Compound & Symmetry & System & Method & Remark & Result \\
\hline
Y2CrC2 & C2/m, No. 12 & - & r2SCAN meta-GGA & - & bare plasma frequency ωpl 1.74 eV; rms Fermi velocity ⟨v_F²⟩^(1/2) 2.08 ×10⁵ m/s; figure of merit ρ0λ 36.9 ×10⁻¹⁶ Ω m²; minimum unscreened plasma frequency 1.31 eV; maximum plasma frequency 2.20 eV; resistivity × MFP along the best axis 23.5 ×10⁻¹⁶ Ω m² \\
MnCo3Ga4 & P4/mmm, No. 123 & - & r2SCAN meta-GGA & - & avg. Bader vol. (Mn) 12.4 Å³; avg. Bader vol. (Co) 12.0 Å³; avg. Bader vol. (Ga) 12.3 Å³ \\
CaTi2Ir3(110) & P4/mmm, No. 123 & 8.6 Å film & r2SCAN meta-GGA & - & density of states within about 0.2 eV of the Fermi energy 0.718 states/eV per atom \\
A15 niobium-germanium & - & dilute Ga dopant & r2SCAN meta-GGA & it replaces Ge & enthalpy of dissolution per solute atom at saturation 0.05 eV; volume change ΔV 0.7 Å³ per solute atom \\